DFT results

crystal, symmetry, theory, result
CuCdPt2O6, Cmmm, r2SCAN+U, unit cell volume (20 atoms) 228.8 Å³; volume per atom 11.44 Å³
RbNa2Ag3P2, "R-3m, no. 166", optB86b-vdW, "unit cell volume (hexagonal axes, Z = 3) 562.8 Å³; volume per atom 23.45 Å³"
ZnFeCrO4 spinel, "Imma, no. 74", r²SCAN, unit cell volume (28 atoms) 293.2 Å³
Hg3Ga4Se9, "C2, no. 5", r2SCAN+rVV10, cell volume 820.8 Å³; number of atoms in the cell 32; volume per atom 25.65 Å³
Ag2In, "Cmcm, no. 63", r²SCAN, volume of the conventional unit cell (12 atoms) 227.2 Å³
rock-salt strontium sulfide, -, vdW-DF3-opt1, unit cell volume 213.2 Å³; number of atoms in the cell 8
Ag2AlGaSTe3, "P1, no. 1", r²SCAN, volume of the unit cell (8 atoms) 224.5 Å³
scandium(III) selenide, "R-3c, no. 167", r²SCAN, "unit cell volume (hexagonal axes, Z = 6) 730.8 Å³; volume per atom 24.36 Å³"
Nb4SiC2As, P-6m2, r²SCAN, cell volume 113.3 Å³; number of atoms in the cell 8
Ni2CuSn, "P-6m2, no. 187", GGA-PBEsol, volume of the conventional unit cell (Z = 1) 59.34 Å³
Sc2SbSe, "R-3m, no. 166", r²SCAN, "cell volume (hexagonal axes, Z = 3) 274.2 Å³; volume per atom 22.85 Å³"
silver phosphate, "Pnma, no. 62", MACE-MPA-0 (machine-learned potential), cell volume (Z = 4) 473.0 Å³; volume per atom 14.78 Å³
tin monophosphide, "P-3m1, no. 164", r²SCAN, unit cell volume 101.6 Å³; number of atoms in the cell 4
InGaNAs, "P3m1, no. 156", GGA-PBEsol, conventional cell volume 75.41 Å³; number of formula units Z 1; volume per atom 18.85 Å³
RbAuTe, "Pmma, no. 51", r2SCAN+rVV10, cell volume (6 atoms) 212.5 Å³; volume per atom 35.42 Å³
Cd3HgSe4, R3m, HSE, "conventional cell volume (hexagonal axes, 24 atoms) 699.7 Å³"
V3Zn2Ga7, "P4/mmm, no. 123", r²SCAN, unit cell volume (12 atoms) 170.4 Å³
Ga3Sb2As, "I-4m2, no. 119", DFT-LDA, volume of the conventional unit cell (12 atoms) 310.8 Å³
LaBiFe2O6, "R3, no. 146", PET-OMat-S+D3(BJ) (machine-learned potential), unit cell volume (hexagonal axes) 372.1 Å³; number of atoms in the cell 30
CuCd2AlS4, "I-4, no. 82", r²SCAN, unit cell volume 345.0 Å³; number of formula units Z 2
TiNbSb, "Pnma, no. 62", PET-OMat-S (machine-learned potential), cell volume V (12 atoms) 234.2 Å³; volume per atom 19.52 Å³
Sr6Ir2In, "Immm, no. 71", r²SCAN, cell volume V 1227 Å³; number of formula units Z 4
AgNbO2S, Ima2, GGA-PBE, unit cell volume (20 atoms) 329.7 Å³
MgBe2Se3, Cc, r²SCAN, cell volume (24 atoms) 478.1 Å³
lithium trivanadate, "P21/m, no. 11", r2SCANh, conventional cell volume (24 atoms) 267.1 Å³
norsethite barium magnesium carbonate, "R-3m, no. 166", r²SCAN, "unit cell volume (hexagonal axes, Z = 3) 363.9 Å³"
NbVN2, "Pmm2, no. 25", MACE-MPA-0 (machine-learned potential), unit-cell volume (4 atoms) 39.82 Å³
lithium nitrate, "R-3c, no. 167", "MACE-MPA-0 (a learned potential that was trained on PBE), at its own relaxed structure and not DFT's", unit cell volume (hexagonal axes) 310.5 Å³; number of atoms in the cell 30
RhSn2, "Fm-3m, no. 225", rSCAN, unit-cell volume (Z = 4) 256.3 Å³; volume per atom 21.36 Å³
Nb6AlIr, "Pm-3, no. 200", r²SCAN, volume of the conventional unit cell 137.5 Å³; number of atoms in the cell 8; volume per atom 17.18 Å³
CrMoRu6, "P-6m2, no. 187", r²SCAN, cell volume 108.2 Å³; number of formula units Z 1
W2IrPt5, "Amm2, no. 38", GGA-PBEsol, unit-cell volume (16 atoms) 239.4 Å³; volume per atom 14.96 Å³